* VO₂(B) (space group C2/m, monoclinic): MACE-MPA-0 (machine-learned potential) volume of the conventional unit cell 289.0 Å³, number of atoms in the cell 24, volume per atom 12.04 Å³
* Ag1 In1 Pt1 Sc1 (space group F4̄3m, cubic): HSE12 unit cell volume 291.7 Å³, number of formula units Z 4
* fluorite-type SrCl₂: MACE-MPA-0+D3(BJ) (machine-learned potential) cell volume (Z = 4) 336.6 Å³
* Cs1 Cu1 Se3 Zr1 (space group Cmcm, orthorhombic): r2SCAN+rVV10 conventional cell volume (Z = 4) 632.2 Å³
* Al4 In1 Rh1 Sc1 (space group P4/mmm, tetragonal): DFT (LDA) volume of the unit cell (7 atoms) 119.9 Å³
* Heusler LiAg₂Sn: DFT-PBE unit-cell volume 298.7 Å³, number of formula units Z 4
* Cu1 O12 P3 Ti2 (space group Cc, monoclinic): r2SCAN+U unit cell volume 907.9 Å³, number of formula units Z 4
* Hg4 S7 Se1 Zn4 (space group P3m1, trigonal): r2SCAN+rVV10 cell volume 365.0 Å³, number of atoms in the cell 16, volume per atom 22.81 Å³
* Hf1 La1 Na1 O6 Ti1 (space group F4̄3m, cubic): DFT-PBEsol unit cell volume 497.2 Å³, number of atoms in the cell 40
* Ag3 Se2 Te1 (space group Imm2, orthorhombic): DFT-PBEsol unit cell volume (12 atoms) 292.2 Å³
* B2 Ir1 Os2 Pa1 (space group Cmmm, orthorhombic): DFT-PBEsol unit cell volume 157.6 Å³, number of atoms in the cell 12
* Sc1 Zn3 (space group P6₃/mmc, hexagonal): TPSS volume of the conventional unit cell (8 atoms) 126.6 Å³, volume per atom 15.82 Å³